Simulation summary

compound  symmetry  functional  result
monoclinic indium gallium oxide In7GaO12  C2/c  r2SCAN  volume of the conventional unit cell 1014 Å³; number of atoms in the cell 80
trigonal NbSi2C3  P3m1  PBE  volume of the conventional unit cell 141.1 Å³; number of formula units Z 2
monoclinic titanium selenide TiSe2  P21/m  r2SCAN  volume of the conventional unit cell 140.8 Å³; number of formula units Z 2
tetragonal calcium silver oxide CaAg2O4  I41/a  HSE06  volume of the conventional unit cell (28 atoms) 355.3 Å³; volume per atom 12.69 Å³
tetragonal barium copper arsenide BaCu2As2  I4/mmm  LDA  volume of the conventional unit cell (10 atoms) 191.5 Å³; volume per atom 19.15 Å³
cubic lead phosphide Pb3P4  P-43m  PBEsol  volume of the conventional unit cell 180.0 Å³; number of formula units Z 1
hexagonal intermetallic TaIr3  P63/mmc  MACE-MPA-0 (machine-learned potential)  volume of the conventional unit cell (8 atoms) 120.4 Å³
wolframite TaInO4  P2/c  vdW-DF-cx  volume of the conventional unit cell 145.4 Å³; number of atoms in the cell 12; volume per atom 12.12 Å³
trigonal potassium bromide KBr3  P3121  r²SCAN+rVV10  volume of the conventional unit cell (Z = 3) 440.2 Å³; volume per atom 36.68 Å³
Ti2CoRuGe2  Pmc21  LDA  volume of the conventional unit cell 166.8 Å³; number of formula units Z 2
NiIn2  P4/mmm  r²SCAN+rVV10  volume of the conventional unit cell 57.65 Å³; number of atoms in the cell 3
monoclinic gallium aluminum nitride Ga5Al3N8  Cm  PET-OMat-S (machine-learned potential)  volume of the conventional unit cell 362.4 Å³; number of atoms in the cell 32
orthorhombic Si  Cmmm  PBEsol  volume of the conventional unit cell 29.52 Å³; number of atoms in the cell 2
SrPd2P2  I4/mmm  PBEsol  volume of the conventional unit cell 171.6 Å³; number of atoms in the cell 10
KOH·2H2O  Pmc21  r²SCAN+rVV10  volume of the conventional unit cell 167.6 Å³; number of formula units Z 2
hexagonal intermetallic ZrAu3  P63/mmc  PET-MAD-S 1.6 (machine-learned potential)  volume of the conventional unit cell (8 atoms) 148.9 Å³; volume per atom 18.62 Å³
orthorhombic intermetallic SmNiSn  Pnma  r2SCAN  volume of the conventional unit cell (12 atoms) 252.8 Å³
face-centered cubic Cu  -  LDA  volume of the conventional unit cell (4 atoms) 43.76 Å³
tetragonal intermetallic YNbPd2Sn2  I-42d  r2SCAN  volume of the conventional unit cell 521.5 Å³; number of atoms in the cell 24
rhombohedral Sr8Sb10O27  R-3  r2SCAN  volume of the conventional unit cell (hexagonal axes, 135 atoms) 1971 Å³
rhombohedral intermetallic TaW3  R-3m  PBE  volume of the conventional unit cell (hexagonal axes, 12 atoms) 198.4 Å³
rhombohedral Sb2Te3  R-3m  LDA  volume of the conventional unit cell (hexagonal axes, 15 atoms) 470.5 Å³; volume per atom 31.37 Å³
monoclinic potassium magnesium iodide K2MgI4  P21/m  r²SCAN+rVV10  volume of the conventional unit cell 580.3 Å³; number of formula units Z 2
γ-MoCuO4  -  r2SCAN  volume of the conventional unit cell (Z = 6) 458.6 Å³